{"formula": "orthorhombic RuB2(110) grown on Heusler Co2FeGa(110)", "xc": "r2SCAN+rVV10", "work of separation [J/m^2]": 4.23, "d_min (film–substrate) [Å]": 2.10, "Φ(film) − Φ(substrate) [eV]": 0.51}
{"formula": "R-3m GeSb2Te4(0001) on P-3m1 SrZn2As2(0001)", "xc": "r2SCAN+rVV10", "work of separation [J/m^2]": 0.49, "d_min (film–substrate) [Å]": 2.85}
{"formula": "Pd(111) on Ta2C(0001) (anti-CdI2 structure)", "xc": "r2SCAN+rVV10", "remark": "this method failed its lab check", "work of separation [J/m^2]": 5.61, "W_adh (upper limit 2 × metal surface energy) [J/m^2]": 3.78, "Young–Dupré contact angle [deg]": 0}
{"formula": "hexagonal WSe2(0001) grown on orthorhombic Ta3N5(110)", "xc": "r2SCAN+rVV10", "work of separation [J/m^2]": 0.522, "d_min (film–substrate) [Å]": 2.89, "dipole potential step across the interface [eV]": -0.537}
{"formula": "Fm-3m Ir(100) on I4mm Pb2ZrTiO6(110) [perovskite (100)]", "xc": "r2SCAN+rVV10", "remark": "this method failed a lab check: work of separation", "work of separation [J/m^2]": 1.80}
{"formula": "cubic TaC(100) grown on hexagonal TaB2(10-11), coincidence cell 2", "xc": "r2SCAN+rVV10", "work of separation [J/m^2]": 2.09, "d_min (film–substrate) [Å]": 1.61, "Φ(film) − Φ(substrate) [eV]": -0.796}
{"formula": "P21/m Nb2Se3(10-1) on P213 RuSi(100)", "xc": "r2SCAN+rVV10", "remark": "this method failed a lab check: work of separation", "work of separation [J/m^2]": 1.26}
{"formula": "orthorhombic ScGe(111) grown on trigonal Ta2C(0001)", "xc": "r2SCAN+rVV10", "work of separation [J/m^2]": 3.77, "d_min (film–substrate) [Å]": 2.61, "Φ(film) − Φ(substrate) [eV]": -0.91}
{"formula": "Fm-3m NdS(100) on Pm-3m VTc(100)", "xc": "r2SCAN+rVV10", "work of separation [J/m^2]": 2.18, "d_min (film–substrate) [Å]": 2.45, "Φ(film) − Φ(substrate) [eV]": -1.71}
{"formula": "cubic TbHg(110) grown on pyrochlore Bi2Ru2O7(110)", "xc": "r2SCAN+rVV10", "work of separation [J/m^2]": 4.52, "d_min (film–substrate) [Å]": 2.07, "Φ(film) − Φ(substrate) [eV]": -0.982}
{"formula": "cubic LaNi2(100) grown on cubic Si(100), coincidence cell 2", "xc": "r2SCAN+rVV10", "remark": "this method failed a lab check: work of separation", "work of separation [J/m^2]": 3.36}
{"formula": "hexagonal Hf5Al3N(10-10) grown on spinel ZnAl2S4(110)", "xc": "r2SCAN+rVV10", "remark": "this method failed a lab check: work of separation", "work of separation [J/m^2]": 1.66}